compound & symmetry & system & theory & average first-neighbour Sn–Sn interatomic distance [Å] & average Sn–Si nearest-neighbor distance [Å] \\
\hline
Sn$_{0.967}$Si$_{0.033}$ & Fd$\bar{3}$m & random solid solution & r2SCAN meta-GGA & 2.84 & 2.66 \\